Calculated properties

According to DFT (r2SCAN), monoclinic Cu2La2O5 in C2/m has an rms displacement of La along the a axis at 298 K of 0.072 Å, a root mean square displacement (RMSD) of La along the crystallographic b axis at 298 K of 0.067 Å, a 298 K rms displacement ⟨u_c²⟩^(1/2) of lanthanum atoms of 0.077 Å, an rms displacement of Cu along the a axis at 298 K of 0.071 Å, a root mean square displacement (RMSD) of Cu along the crystallographic b axis at 298 K of 0.069 Å and a 298 K rms displacement ⟨u_c²⟩^(1/2) of copper atoms of 0.072 Å.
At the DFT (r2SCAN) level, monoclinic RbInP2O7 (rubidium indium pyrophosphate) in P21/c shows an rms displacement of Rb along the a axis at 298 K of 0.135 Å, a root mean square displacement (RMSD) of Rb along the crystallographic b axis at 298 K of 0.150 Å, a 298 K rms displacement ⟨u_c²⟩^(1/2) of rubidium atoms of 0.128 Å, an rms displacement of In along the a axis at 298 K of 0.079 Å, a root mean square displacement (RMSD) of In along the crystallographic b axis at 298 K of 0.071 Å and a 298 K rms displacement ⟨u_c²⟩^(1/2) of indium atoms of 0.083 Å.
At the DFT (r2SCAN) level, orthorhombic Pd3Na2O4 in Immm shows an rms displacement of Na along the a axis at 298 K of 0.092 Å, a root mean square displacement (RMSD) of Na along the crystallographic b axis at 298 K of 0.102 Å, a 298 K rms displacement ⟨u_c²⟩^(1/2) of sodium atoms of 0.110 Å, an rms displacement of Pd along the a axis at 298 K of 0.063 Å, a root mean square displacement (RMSD) of Pd along the crystallographic b axis at 298 K of 0.063 Å and a 298 K rms displacement ⟨u_c²⟩^(1/2) of palladium atoms of 0.080 Å.
According to DFT (r2SCAN), rhombohedral InLaBa3O6 in R-3c has a 298 K rms displacement ⟨u_c²⟩^(1/2) of oxygen atoms of 0.091 Å and a root-mean-square displacement of oxygen perpendicular to the c axis at 298 K of 0.103 Å.
At the DFT (r2SCAN) level, tetragonal GaZn2PN4 in I-4 shows a 298 K rms displacement ⟨u_c²⟩^(1/2) of nitrogen atoms of 0.063 Å and a root-mean-square displacement of nitrogen perpendicular to the c axis at 298 K of 0.061 Å.
According to DFT (r2SCAN), trigonal IrSrTeO6 in P-31c has a 298 K rms displacement ⟨u_c²⟩^(1/2) of oxygen atoms of 0.097 Å and a root-mean-square displacement of oxygen perpendicular to the c axis at 298 K of 0.088 Å.
According to r²SCAN+U, FeSiP3O11 in R-3c has a 298 K rms displacement ⟨u_c²⟩^(1/2) of iron atoms of 0.072 Å, a root-mean-square displacement of iron perpendicular to the c axis at 298 K of 0.075 Å, a 298 K rms displacement ⟨u_c²⟩^(1/2) of silicon atoms of 0.071 Å, a root-mean-square displacement of silicon perpendicular to the c axis at 298 K of 0.074 Å, a 298 K rms displacement ⟨u_c²⟩^(1/2) of phosphorus atoms of 0.074 Å and a root-mean-square displacement of phosphorus perpendicular to the c axis at 298 K of 0.073 Å.
According to DFT (r2SCAN), rhombohedral Cu3YS3 in R-3 has a 298 K rms displacement ⟨u_c²⟩^(1/2) of yttrium atoms of 0.084 Å, a root-mean-square displacement of yttrium perpendicular to the c axis at 298 K of 0.083 Å, a 298 K rms displacement ⟨u_c²⟩^(1/2) of copper atoms of 0.126 Å, a root-mean-square displacement of copper perpendicular to the c axis at 298 K of 0.123 Å, a 298 K rms displacement ⟨u_c²⟩^(1/2) of sulfur atoms of 0.091 Å and a root-mean-square displacement of sulfur perpendicular to the c axis at 298 K of 0.087 Å.